First-principles data

When hexagonal MoS2(0001) grown on tetragonal Cu2CdGeTe4(103) is calculated with r²SCAN+rVV10, the work of separation is 0.262 J/m², the shortest distance across is 2.29 Å and the interface dipole is -0.106 eV.

When Fm-3m TaC(100) on P-3m1 TiTe2(0001) is calculated with r²SCAN+rVV10, the work of separation is 1.00 J/m², the shortest distance across is 2.95 Å and the contact potential is -1.29 eV.

When Cmcm LaRh(010) on Pm-3m BaSnO3(100) is calculated with r²SCAN+rVV10 (remark: this method failed a lab check: work of separation), the work of separation is 3.64 J/m².

When cubic CoSi2(110) grown on tetragonal CuAlS2(110) is calculated with r²SCAN+rVV10 (remark: this method failed a lab check: work of separation), the work of separation is 1.48 J/m².